With PBEsol+DMFT, we obtain for In₄PtRh (P4/mmm, no. 123) (periodic 1/1 multilayer) a Sommerfeld parameter γ of 5.382 mJ/(mol K²).

With PBEsol+DMFT, we obtain for AgHf₃Mn₂ (P4/mmm, no. 123) a Sommerfeld parameter γ of 17.214 mJ/(mol K²).

Calculations on FeSi₂ (P6/mmm, no. 191) with PBEsol+DMFT yield a Sommerfeld parameter γ of 50.01 mJ/(mol K²).

Calculations on FeHfIr₂ (P4/mmm, no. 123) with PBEsol+DMFT yield a Sommerfeld parameter γ of 37.752 mJ/(mol K²).

Calculations on C₃TaTi₃ (Cmcm, no. 63) (ε_biax = -1.6% in the (010) plane) with PBEsol+DMFT yield a Sommerfeld parameter γ of 6.363 mJ/(mol K²).

Calculations on B₂IrLaRu(100) (I4̄m2, no. 119) (d_slab = 3.9 Å) with PBEsol+DMFT yield a Sommerfeld parameter γ of 11.930 mJ/(mol K²).

Calculations on OPRhY(100) (P4/nmm, no. 129) (d_slab = 5.9 Å) with PBEsol+DMFT yield a Sommerfeld parameter γ of 5.932 mJ/(mol K²).

Calculations on the (010) surface of Li2NiO3 (C2/m) (4.2 Å film) with PBEsol+DMFT yield a Sommerfeld parameter γ of 12.474 mJ/(mol K²).

Calculations on Al₃Rh₂ (P3̄m1, no. 164) with PBEsol+DMFT yield a Sommerfeld parameter γ of 7.205 mJ/(mol K²).

Calculations on Ti2CuAl2 (I4mm) with PBEsol+DMFT yield a Sommerfeld parameter γ of 10.685 mJ/(mol K²).

With PBEsol+DMFT, we obtain for O₅Ti₄ (I4/m, no. 87) ([001] axis strained uniaxially by +1%) a Sommerfeld parameter γ of 12.366 mJ/(mol K²).

With PBEsol+DMFT, we obtain for Ag₃Ti (I4/mmm, no. 139) a Sommerfeld parameter γ of 17.512 mJ/(mol K²).